A neutral vacancy on the Ta sublattice in Ta2AlC MAX phase in P6_3/mmc (Ta-rich) was studied in DFT-r2SCAN, where its unrelaxed formation energy equals 3.71 eV and its change of net moment equals 0.0 μB.
A neutral vacancy on the P sublattice in CrVO4-type TiPO4 in Cmcm (P-rich) was studied in r²SCAN+U, where its unrelaxed formation energy equals 14.04 eV and its change of net moment equals 1 μB.
Within DFT-r2SCAN, a neutral La vacancy in LaFeN3 in P-1 (La-rich) is found to have a unrelaxed formation energy of 6.51 eV and a change of net moment of 3.1 μB.
A neutral vacancy on the Pd sublattice in SrCa2Pd2Pt7 in R-3m (Pd-rich) was studied in DFT-r2SCAN, where its unrelaxed formation energy equals 0.99 eV and its change of net moment equals 0.0 μB.
Within DFT-r2SCAN, a neutral vacancy on the Be sublattice in Be2PN3 in Cmc2_1 (Be-rich) is found to have a unrelaxed formation energy of 7.68 eV and a change of net moment of 2 μB.
A neutral vacancy on the O sublattice in Lu2Si2O7 in P4_32_12 (under O-rich growth conditions, 4a site at x = 0.18, y = 0.18, z = 0) was studied in DFT-r2SCAN, where its unrelaxed formation energy equals 6.64 eV and its change of net moment equals 0.0 μB.
A neutral vacancy on the Mg sublattice in Mg3IrO6 in R-3 (Mg-rich) was studied in DFT-r2SCAN, where its unrelaxed formation energy equals 8.95 eV and its change of net moment equals 0.0 μB.
A neutral vacancy on the As sublattice in VRhAs in Pnma (As-rich) was studied in DFT-r2SCAN (remark: ends as Rh on As's site beside a vacancy of Rh), where its unrelaxed formation energy equals 4.05 eV.